Calculated properties

Compound & Symmetry & Theory & Result \\
\hline
cesium rubidium hydride CsRbH$_{2}$ & P4/mmm & PBE & ε$_{s}$ 12.1 \\
Cs7PTe2 & P63/mmc & PBE & formation enthalpy -0.67 eV per atom \\
radium tantalum nitride RaTa$_{2}$N$_{4}$ & I4/mmm & r2SCAN & ρ$_{calc}$ 8.69 g/cm³; E$_{coh}$ 6.42 eV per atom \\
Ac2AlTiO6 & C2/m & r²SCAN+U & magnetization M 0.10 Bohr magnetons per atom \\